Q: What does MACE-MPA-0 (machine-learned potential) give for Hf2Pt3Rh [P4mm]?
A: The E_form is -0.9 eV atom⁻¹.